Stillinger-Weber (force field) run on HgZnSSe [P3m1, no. 156] finished: cell volume V (4 atoms) = 95.07 Å³
PET-OMat-S (machine-learned potential) run on PdPt2Ni2 [Imm2, no. 44] finished: unit cell volume (Z = 2) = 138.0 Å³
r²SCAN run on L21 TiFe2Ge finished: cell volume = 189.0 Å³, number of atoms in the cell = 16, volume per atom = 11.81 Å³
r²SCAN run on GaHf3N2 [P63/mmc] finished: unit-cell volume = 170.0 Å³, number of formula units Z = 2
r²SCAN run on BaHg3Tl [I-4m2, no. 119] finished: unit cell volume (10 atoms) = 300.4 Å³, volume per atom = 30.04 Å³
r²SCAN run on SrAg3Ga3 [R-3m, no. 166] finished: cell volume V (hexagonal axes, Z = 6) = 859.3 Å³
r²SCAN+rVV10 run on AuTe2Br [Cmcm] finished: cell volume V (16 atoms) = 455.0 Å³, volume per atom = 28.44 Å³
r²SCAN+rVV10 run on Nd5AlSe4 [I4/m, no. 87] finished: unit-cell volume (20 atoms) = 541.8 Å³
LDA run on Sr4Cu3AgZn2 [Cm, no. 8] finished: volume of the unit cell (20 atoms) = 455.7 Å³, volume per atom = 22.79 Å³
GGA-PBEsol run on FeNiAl2 [P4/mmm, no. 123] finished: conventional cell volume (Z = 1) = 46.18 Å³
MACE-MPA-0 (machine-learned potential) run on CaF2-type PtGa2 finished: unit-cell volume (12 atoms) = 216.9 Å³
SevenNet-l3i5 (machine-learned potential) run on lanthanum yttriate (LaYO3) [P2/m, no. 10] finished: unit cell volume (Z = 2) = 153.4 Å³
r²SCAN run on Pt4AgAu [P3m1, no. 156] finished: volume of the conventional unit cell (Z = 1) = 95.28 Å³, volume per atom = 15.88 Å³
PET-MAD-S 1.6+D3(BJ) (machine-learned potential) run on In3PAsSb [Imm2, no. 44] finished: cell volume (12 atoms) = 348.7 Å³, volume per atom = 29.06 Å³
GGA-PBE run on YCu [Pm-3m, no. 221] finished: cell volume V = 42.20 Å³, number of atoms in the cell = 2
r²SCAN+rVV10 run on Ta2Pd3Te5 [Pnma, no. 62] finished: volume of the conventional unit cell (40 atoms) = 986.8 Å³